Formula; Symmetry; System; Theory; Remark; Result
BeSiAsP; I2₁2₁2₁, no. 24; Cr substitutional on Be; r2SCAN with HSE06 band edges; -; emission linewidth at 300 K for electron capture by the +1 charge state 0.19 eV
low quartz (SiO₂); -; Ga substitutional on Si; r2SCAN with HSE06 band edges; further charges may be stable; emission linewidth at 300 K for electron capture by the 0 charge state 0.84 eV
CsErZnSe₃; Cmcm, no. 63; Mg substitutional on Er; r2SCAN+rVV10 with HSE06 band edges; further charges may be stable; emission linewidth at 300 K for electron capture by the 0 charge state 0.52 eV
Ga₇BN₈; Cm, no. 8; missing B atom; r2SCAN with HSE06 band edges; -; emission linewidth at 300 K for electron capture by the -2 charge state 0.49 eV
ordered Ga₀.₂₅Al₀.₇₅N; Cm, no. 8; native N interstitial; r2SCAN with HSE06 band edges; -; emission linewidth at 300 K for electron capture by the 0 charge state 0.73 eV
Mg₂Cd₂TeSe₃; C2, no. 5; missing Mg atom; r2SCAN+rVV10 with HSE06 band edges; further charges may be stable; emission linewidth at 300 K for electron capture by the -1 charge state 0.34 eV
wakefieldite (YVO₄); -; N substitutional on O; HSE06; -; emission linewidth at 300 K for electron capture by the 0 charge state 0.72 eV
olivine-type Mg₂SiS₄; -; missing S atom, site 8d at 0.17 0.52 0.25; r2SCAN with HSE06 band edges; further charges may be stable; emission linewidth at 300 K for electron capture by the +1 charge state 0.59 eV
Mg₂Cd₂Te₃Se; C2, no. 5; missing Mg atom; r2SCAN+rVV10 with HSE06 band edges; further charges may be stable; emission linewidth at 300 K for electron capture by the -1 charge state 0.35 eV
monoclinic Cu₂SiS₃; Cc, no. 9; Ni substitutional on Cu, site 4a at 0 0.25 0.5; r2SCAN with HSE06 band edges; -; emission FWHM at 300 K for hole capture in charge state -1 0.25 eV
La₂TiO₅; Pnma, no. 62; Cl substitutional on O, site 4c at 0.26 0.25 0.38; r2SCAN with HSE06 band edges; -; emission FWHM at 300 K for hole capture in charge state 0 0.71 eV
SiSe₂; P2₁/c, no. 14; B substitutional on Si, site 4e at 0.16 0.15 0.28; r2SCAN+rVV10 with HSE06 band edges; further charges may be stable; emission linewidth at 300 K for electron capture by the 0 charge state 0.43 eV